With r²SCAN, we obtain for MgBeSbH in P3m1, no. 156 a volume of the conventional unit cell of 62.06 Å³, a number of formula units Z of 1 and a volume per atom of 15.52 Å³.